- Ag₄TeO₅ in I4/m, (321) facet: r²SCAN (remark: may be polar) surface formation energy 0.87 J m-2
- hcp Ho, (0001) facet, Ho-terminated, with Ho beneath: r²SCAN surface formation energy 1.05 J m-2
- half-Heusler PdMgSb, (110) facet, PdMgSb-terminated, with PdMgSb beneath: r²SCAN surface formation energy 0.96 J m-2
- CaVAs2O8 in C2/m, (100) surface, 4.0 Å film: GGA-PBEsol surface formation energy 1.39 J m-2
- GaSiO3 in P-31m, (21-30) surface: r²SCAN surface formation energy 0.93 J m-2
- Ga2Ge3Se in I-4m2, (116) surface: r2SCAN+rVV10 surface formation energy 0.91 J m-2
- La4N3F in Cmmm, (201) surface: r²SCAN surface formation energy 0.74 J m-2
- Ru₂TiSc in Fm3̄m, (110) facet, Ru2TiSc-terminated, with Ru2TiSc beneath: r²SCAN surface formation energy 2.35 J m-2
- Al₂Fe₃Ge in P6₃/mmc, (101̄0) facet, 4.2 Å thick: HSEsol (remark: doubtful: it includes the strain energy of another functional's geometry) surface formation energy 1.69 J m-2
- SrS₃ in P4̄2₁m, (100) facet, S-terminated, with SrS beneath: r²SCAN surface formation energy 0.43 J m-2
- V₃Se₄ in C2/m, (010) facet, 8.3 Å thick: r²SCAN (remark: not the ground state; doubtful: this method may have relaxed the cell to another structure than the given one) surface formation energy 0.87 J m-2
- EuGeS₃ in P1̄, (001) facet, terminated by 3 S, with Eu beneath: r2SCAN+rVV10 surface formation energy 0.38 J m-2
- Ga₂Ti₂O in R3̄m, (0001) facet: r²SCAN (remark: perhaps lowered by a distortion) surface formation energy 0.93 J m-2
- TlNbI6 in R3, (2-1-13) surface: r2SCAN+rVV10 surface formation energy 0.18 J m-2
- Y₃SbTe₂ in Immm, (001) facet, Te-terminated, with Y beneath: r2SCAN+rVV10 surface formation energy 0.86 J m-2
- ordered Hf₀.₇₅Zr₂.₂₅O in R32, (112̄3) facet: r²SCAN surface formation energy 1.93 J m-2
- KCs₂I₃ in P3̄m1, (112̄0) facet, 10.5 Å thick: SevenNet-0 (machine-learned potential) surface formation energy 0.11 J m-2
- Mn₁₂Ge₅ in R32, (213̄1) facet: r²SCAN surface formation energy 1.28 J m-2
- Mg₃Ba₂Si₄ in C2/m, (201̄) facet: r²SCAN surface formation energy 0.63 J m-2
- Sn₂Ta in P6₂22, (112̄0) facet, 8.9 Å thick: GGA-PBEsol surface formation energy 1.31 J m-2
- Ru₂LaSi₂ in I4/mmm, (105) facet: GGA-PBEsol surface formation energy 1.75 J m-2
- V₂CH in P3̄m1, (0001) facet: r²SCAN surface formation energy 2.06 J m-2
- Mg₃BaGe₂ in C2/m, (010) facet, Mg3BaGe2-terminated, with Mg3BaGe2 beneath: r²SCAN surface formation energy 0.88 J m-2
- Sn5As2Te2 in P-3m1, (01-13) surface: r2SCAN+rVV10 surface formation energy 0.42 J m-2
- Sc4ZrAg5 in P4/mmm, (110) surface, 7.1 Å film: r²SCAN surface formation energy 1.27 J m-2
- FeCo5Ge3 in P63/mcm, (0001) surface: r²SCAN surface formation energy 1.24 J m-2
- AlAu₂U in Pnma, (100) facet, terminated by 2 Au, with Al beneath: r²SCAN surface formation energy 1.27 J m-2
- SrMg4Ag2 in P42/mnm, (001) surface, 6.8 Å film: HSE12s (remark: doubtful: it includes the strain energy of another functional's geometry) surface formation energy 0.76 J m-2
- VNbSrNaO₆ in I4₁22, (001) facet: r²SCAN surface formation energy 1.03 J m-2
- Pd₄Gd₃ in R3̄, (145̄0) facet: r²SCAN surface formation energy 1.12 J m-2
- AlMgLiH₆ in P321, (112̄1) facet: r²SCAN surface formation energy 0.61 J m-2
- InAcCa in P6₃/mmc, (0001) facet: r²SCAN surface formation energy 0.79 J m-2